Crystal, Symmetry, Case, measured, Theory, Result
Ag2BeSiTe4, I-4, -, -, r²SCAN+rVV10, F_vib(50 K) 30 meV atom⁻¹; F_vib(100 K) 23 meV atom⁻¹; F_vib(200 K) -2 meV atom⁻¹; F_vib(298 K) -38 meV atom⁻¹; F_vib(600 K) -190 meV atom⁻¹; F_vib(1000 K) -450 meV atom⁻¹
CsRb2PdF5, P4/mbm, -, -, r²SCAN, band gap pressure coefficient 21.1 meV/GPa; computed volume deformation potential of the band gap a_V -0.59 eV; computed rate of change of the minimum vertical gap with the natural logarithm of volume -0.64 eV; bulk modulus under hydrostatic loading 28.1 GPa
AlGeTe3, P-31m, -, -, HSE06 with spin–orbit coupling, intrinsic thermopower at 900 K -146 μV K⁻¹
Tl4SiSe4, C2/c, -, Tl4SiSe4 (phase not stated): band gap 1.7 eV, r²SCAN, r2SCAN-calculated gap in the absence of spin-orbit effects 1.55 eV
barium strontium vanadium nitride BaSrV₄N₈, "P3̄1m, no. 162", calculated at 600 K, -, r²SCAN, median v_g of heat-carrying phonons along the direction of lowest κ 2.2 km/s; median relaxation time of heat-carrying phonons along the lowest-κ direction 10 ps
cobalt indium aluminum oxide Co₂InAlO₆, "C2, no. 5", -, -, r²SCAN+U, mass per unit volume 5.68 g/cc; E_compound − E_competing phases 68 meV atom⁻¹
Ag₂Cu₃Al₈ intermetallic, "Cmmm, no. 65", "neutral Al vacancy (10-fold site), 26-atom host supercell, chemical potentials taken from the elemental phases", -, r²SCAN+rVV10, formation energy 1.41 eV
YTiPd₆ intermetallic, "P4/mmm, no. 123", -, -, r²SCAN, average Bader volume per Y atom 13.1 Å^3; average Bader volume per Ti atom 9.7 Å^3; average Bader volume per Pd atom 17.4 Å^3
Dy3Ni19B10, C2/m, -, -, r²SCAN, average Bader volume per Dy atom 14.1 Å^3; average Bader volume per Ni atom 10.7 Å^3; average Bader volume per B atom 7.8 Å^3
film of fergusonite GdNbO₄(010) on tetragonal CaO₂(001), -, -, -, r²SCAN+rVV10, ideal work of separation (W_sep) 0.706 J/m2; closest atomic contact across the interface 2.33 Å; dipole-induced potential shift at the interface 0.00450 eV
magnesium cadmium selenide MgCdSe₂, "P4/mmm, no. 123", -, -, SCAN, density of states N(E) averaged over approximately E_F ± 0.2 eV 0.095 states/eV per atom
CdBe4S2Se3, Imm2, +3% uniaxial strain along [010], -, r²SCAN, maximum distance from Cd to its first-shell neighbors 2.608 Å; average transverse strain -0.672 %